Calculated properties

We ran r2SCAN on CrRh3Ti4 [P4/mmm, no. 123] and found that its mean Bader charge on titanium atoms is 1.32 e, its mean Bader charge on chromium atoms is -0.85 e and its mean Bader charge on rhodium atoms is -1.48 e.

We ran r2SCAN on F6LiRuSr [P312, no. 149] and found that its Vzz(F) is 10.9 ×10²¹ V/m² and its EFG asymmetry parameter η at the F site is 0.29.

We ran r2SCAN on Fe6Co [R-3m] and found that its formation energy is -0.07 eV/atom.

We ran r²SCAN + SOC on CuN3 [I41/amd, no. 141] (remark: The undoped crystal's own electrons and holes change the coefficient by 10 μV/K or more up to 10¹⁸ per cm³ at 900 K, and the second set's often at heavier doping and lower temperature too. Those values hang on the gap, and on giving electrons and holes the same relaxation time. r2SCAN usually makes a gap too narrow. HSE06 gives these bands a gap of 2.03 eV) and found that its electrical conductivity per relaxation time σ/τ of the undoped material at 600 K is 0.00015 ×10¹⁸ per Ω m s and its electrical conductivity per relaxation time σ/τ of the undoped material at 900 K is 0.011 ×10¹⁸ per Ω m s.